Computed values

At the r²SCAN+rVV10 level, PdTl₂I₂Cl₂ (Pmm2) shows a volume of 34.4 Å³/atom.
According to PBEsol, ordered Hf₁.₅Ti₀.₅BiP (P3m1) (remark: without LO-TO splitting) has a highest zone-center phonon frequency of 397 cm-1.